Within r2SCAN, AlTaO4 (P3121) is found to have a unit cell volume of 333.2 Å³, a number of formula units Z of 3 and a volume per atom of 18.51 Å³. Within r2SCAN, trigonal BaZn<sub>2</sub>Bi<sub>2</sub> (P-3m1, no. 164) is found to have a conventional cell volume (Z = 1) of 155.8 Å³ and a volume per atom of 31.16 Å³. hexagonal AsBrNi2 (P-6m2) was studied in SevenNet-0 (machine-learned potential) (remark: doubtful: it relaxed to a cell whose proportions differ from the given one's by over 8%), where its unit cell volume equals 67.31 Å³, its number of atoms in the cell equals 4 and its volume per atom equals 16.83 Å³. Within r2SCAN, monoclinic Sc<sub>6</sub>P<sub>2</sub>SeS<sub>3</sub> (C2/m, no. 12) is found to have a cell volume V (24 atoms) of 445.2 Å³. Within r2SCAN, triclinic InB<sub>4</sub>PSb<sub>2</sub>As<sub>2</sub> (P1, no. 1) is found to have a unit cell volume (Z = 1) of 172.5 Å³. Within PET-OMat-S (machine-learned potential), orthorhombic Ca<sub>2</sub>SbPO<sub>6</sub> (Cmcm, no. 63) is found to have a conventional cell volume of 629.1 Å³ and a number of formula units Z of 4. Within r2SCAN, orthorhombic V<sub>5</sub>Ru<sub>6</sub>Si (Cmmm, no. 65) is found to have a conventional cell volume of 315.1 Å³ and a number of formula units Z of 2. orthorhombic Gd<sub>2</sub>YIrAu<sub>2</sub>In<sub>3</sub> (Amm2, no. 38) was studied in r2SCAN, where its cell volume V (18 atoms) equals 407.2 Å³. Within PBE, monoclinic Ru<sub>2</sub>PtNi (C2/m, no. 12) is found to have a unit cell volume of 108.7 Å³ and a number of formula units Z of 2. Within optB88-vdW, YbCl2 (Pbca) is found to have a unit cell volume of 593.5 Å³ and a number of atoms in the cell of 24. Within r2SCAN, trigonal CuMg<sub>30</sub>InV<sub>16</sub>O<sub>72</sub> (P3, no. 143) is found to have a unit-cell volume of 1195 Å³ and a number of atoms in the cell of 120. orthorhombic SrSbNO<sub>2</sub> (Ima2, no. 46) was studied in r2SCAN, where its volume of the conventional unit cell (Z = 4) equals 262.7 Å³. cubic Cr<sub>3</sub>Ir (Pm-3n, no. 223) was studied in AM05, where its unit cell volume (8 atoms) equals 96.46 Å³. Within r2SCAN, orthorhombic BaSr<sub>2</sub>Ge<sub>4</sub> (Immm, no. 71) is found to have a conventional cell volume (14 atoms) of 397.5 Å³. hexagonal MgIn<sub>2</sub> (P-62m, no. 189) was studied in PBEsol, where its unit-cell volume equals 144.0 Å³ and its number of formula units Z equals 2. Within r2SCAN, orthorhombic CsAlH<sub>2</sub> (Cmcm, no. 63) is found to have a volume of the unit cell (16 atoms) of 382.6 Å³.